Simulation summary

monoclinic iron chromium sulfide (FeCr2S4) (space group C2/m), -2.4% biaxial strain in (001), no Poisson relaxation / PBEsol+DMFT / γel 15.932 mJ/(mol K²)